Simulation summary

Calculations on Li3GdP2 (P-3m1, #164) with r2SCAN meta-GGA yield an isochoric molar heat capacity at 50 K of 21.0 J/(mol K), an isochoric molar heat capacity at 100 K of 60.0 J/(mol K), an isochoric molar heat capacity at 200 K of 108.0 J/(mol K), an isochoric molar heat capacity at 298 K of 127.8 J/(mol K), an isochoric molar heat capacity at 600 K of 143.4 J/(mol K) and an isochoric molar heat capacity at 1000 K of 147.6 J/(mol K).